DFT results

Mg(10-11) (P63/mmc) grown on LaCuO2(01-12) (R-3m) was studied in r²SCAN+rVV10, where its minimum atom–atom distance between film and substrate equals 2.00 Å and its dipole-induced potential shift at the interface equals 1.48 eV.
Within r²SCAN+rVV10, BaAu2P4(001) (Fddd) grown on InSb(110) (F-43m) is found to have a minimum atom–atom distance between film and substrate of 2.54 Å.
NbIr(101) (P4/mmm) grown on Sr2Sn(100) (Pnma) was studied in r²SCAN+rVV10, where its minimum atom–atom distance between film and substrate equals 3.06 Å and its dipole-induced potential shift at the interface equals 1.98 eV.
Na(110) (Im-3m) grown on CaMg2Bi2(0001) (P-3m1) was studied in r²SCAN+rVV10, where its minimum atom–atom distance between film and substrate equals 3.17 Å and its dipole-induced potential shift at the interface equals 0.00894 eV.
Pd2B(101) (Pnnm) grown on BaAl2O4(10-10) (P6322) was studied in r²SCAN+rVV10, where its minimum atom–atom distance between film and substrate equals 1.32 Å and its dipole-induced potential shift at the interface equals 2.93 eV.
Within r²SCAN+rVV10, Pd5B2(100) (C2/c) grown on HfO2(100) (P42/nmc) is found to have a minimum atom–atom distance between film and substrate of 2.15 Å and a dipole-induced potential shift at the interface of 0.50 eV.
Ni2Si(001) (Pnma) grown on AlF3(01-12) (R-3c) was studied in r²SCAN+rVV10, where its minimum atom–atom distance between film and substrate equals 1.95 Å and its dipole-induced potential shift at the interface equals -1.09 eV.
Within r²SCAN+rVV10, NbC(100) (Fm-3m) grown on NaI(100) (Fm-3m) is found to have a minimum atom–atom distance between film and substrate of 3.33 Å and a dipole-induced potential shift at the interface of 0.674 eV.